First-principles data

With r2SCAN, we obtain for tetragonal Al$_2$ZnRh (P4/mmm) a cell volume (Z = 1) of 55.96 Å³ and a volume per atom of 13.99 Å³.

With r2SCAN, we obtain for cubic AlInCu$_4$ (F-43m) a cell volume of 328.3 Å³ and a number of formula units Z of 4.

Calculations on orthorhombic AuNbTa (Ima2) with PBEsol yield a cell volume (Z = 4) of 215.8 Å³.

With HSE06+D3(BJ), we obtain for rhombohedral ThOHCl (R-3m) a cell volume (hexagonal axes, 24 atoms) of 386.5 Å³.

With PBEsol, we obtain for orthorhombic Ni$_3$Pt$_2$Mn$_2$ (Cmmm) a cell volume of 167.1 Å³, a number of atoms in the cell of 14 and a volume per atom of 11.93 Å³.

Calculations on rhombohedral Zr$_3$Hf$_4$N$_7$ (R-3m) with PET-OMAD-S (machine-learned potential) yield a cell volume (hexagonal axes) of 485.1 Å³, a number of formula units Z of 3 and a volume per atom of 11.55 Å³.

Calculations on rhombohedral Al$_4$NPSb$_2$ (R3m) with PBEsol yield a cell volume (hexagonal axes, 24 atoms) of 522.5 Å³.

With r2SCAN, we obtain for beta-NaHSO$_4$ a cell volume (28 atoms) of 324.4 Å³ and a volume per atom of 11.59 Å³.

With PBE+U, we obtain for orthorhombic Ni$_2$Pr$_2$SrO$_7$ (Cmcm) a cell volume of 605.8 Å³, a number of formula units Z of 4 and a volume per atom of 12.62 Å³.

With PET-MAD-S 1.6 (machine-learned potential), we obtain for monoclinic AgTi (C2/m) a cell volume (Z = 4) of 136.2 Å³.

With MACE-MPA-0 (machine-learned potential), we obtain for cubic Pt$_2$Ni (Fm-3m) a cell volume of 192.3 Å³ and a number of formula units Z of 4.

Calculations on trigonal AlGa$_2$Sb$_3$ (P3m1) with PBEsol+D3 yield a cell volume (6 atoms) of 172.3 Å³ and a volume per atom of 28.71 Å³.